With DFT (PBEsol), we obtain for PtNi₅Sn₂ (I4/mmm) a volume of the unit cell (Z = 2) of 210.3 Å³ and a volume per atom of 13.15 Å³.